First-principles data

Ga2GeSe (I-42d) by r²SCAN+rVV10 => largest acousto-optic figure of merit for longitudinal sound 65.20 10⁻¹⁵ s³/kg, largest Brillouin figure n⁷p²/ρv 1511.6 10⁻⁹ m² s/kg, change of the mean refractive index with pressure -27.63 10⁻³ per GPa, largest stress-optic coefficient 28.49 per TPa
SrO3 (Aea2) by r²SCAN => largest acousto-optic figure of merit for longitudinal sound 5.07 10⁻¹⁵ s³/kg, largest Brillouin figure n⁷p²/ρv 164.7 10⁻⁹ m² s/kg, change of the mean refractive index with pressure 6.23 10⁻³ per GPa, largest stress-optic coefficient 20.8 per TPa